Computed values

r2SCAN meta-GGA gives In3 O3 Y1 [I4132] a ρ of 6.26 g/cc, a formation energy with respect to competing phases of 328 meV atom⁻¹, a cohesive energy of 4.55 eV per atom and a total DOS at the Fermi energy of 0.01 per eV per atom.

HSE06 + SOC predicts that electrons in Sn2Ta2O7 [Fd-3m] has a S at carrier concentration 1e+18 cm⁻³ and T = 900 K of -802 μV K⁻¹, a S at carrier concentration 1e+19 cm⁻³ and T = 900 K of -604 μV K⁻¹, a S at carrier concentration 1e+20 cm⁻³ and T = 900 K of -406 μV K⁻¹ and a S at carrier concentration 1e+21 cm⁻³ and T = 900 K of -212 μV K⁻¹.

r2SCAN meta-GGA gives HfBe2 [P6/mmm] an unscreened Drude plasma frequency ħω_p of 5.55 eV, a smallest principal value of unscreened ħω_p of 5.11 eV, an energy of the lowest plasmon mode of 18.21 eV, a Q_LSP (−ε′/ε″) at 633 nm of 0.57, a solar absorptance αs (opaque) of 40 % and a daylight transmission at 10 nm thickness of 39 %.

r2SCAN+U predicts that LiCoP2O7 [P21] has a Weiss temperature of -77 K.

BEEF-vdW gives Ti2PdAg [Fm-3m] a calculated energy gap of 0.00 eV.

r2SCAN+U predicts that Ni1 O4 Te1 [P21/c] (for T = 600 K) has a κ_lat of 8.9 W/(m K), an isotopically pure lattice thermal conductivity of 9.0 W/(m K), a κL at 100 nm grain size of 6.6 W/(m K), a lattice heat diffusivity of 2.6 mm²/s, a constant-volume heat capacity of 3.44 MJ/(m³ K) and a heat-capacity-weighted phonon–phonon linewidth in per cent of frequency of 2.1.

WC gives CsRbKNaS2 [Pmm2] a mean atomic volume of 31.3 Å3/atom.

r2SCAN meta-GGA predicts that N2 Ta1 Ti3 [Cmcm] has a shortest Ti–N distance of 2.06 Å and a shortest Ta–N distance of 2.10 Å.